Simulation summary

Bi$_{2}$I$_{2}$STe [P3m1] / r²SCAN+D3(BJ) / unit cell volume: 214.3 Å³ / number of atoms in the cell: 6 / volume per atom: 35.72 Å³
Fe$_{13}$Ge$_{2}$ [C2/m] / r2SCAN / unit cell volume: 357.3 Å³ / number of atoms in the cell: 30
AgBiTe2 [R3m] / r²SCAN+rVV10 / unit cell volume (hexagonal axes): 446.1 Å³ / number of atoms in the cell: 12
ZrCuGeSi [P4/nmm] / SevenNet-l3i5 (machine-learned potential) / unit cell volume: 129.1 Å³ / number of atoms in the cell: 8
AgInSe$_{3}$Zn [Cm] / SevenNet-0 (machine-learned potential) / unit cell volume (12 atoms): 326.7 Å³ / volume per atom: 27.23 Å³
Ba$_{3}$O$_{9}$Ti$_{2}$Zr [Amm2] / MACE-MPA-0+D3(BJ) (machine-learned potential) / unit cell volume: 409.3 Å³ / number of formula units Z: 2
NbO$_{5}$Ta [I4mm] / PET-OMAD-S (machine-learned potential) / unit cell volume: 263.6 Å³ / number of formula units Z: 2
body-centered cubic Pb / PBEsol / unit cell volume (2 atoms): 59.59 Å³